{"formula": "monoclinic intermetallic Ca4PdAu", "sg": "C2/c", "xc": "r²SCAN", "cell volume V [Å³]": 704.9, "number of atoms in the cell": 24}